Computed values

PBEsol+DMFT predicts that trigonal Pt₄NbSSe₉ (No. 156) has an electronic heat capacity coefficient of 11.84 mJ/(mol K²).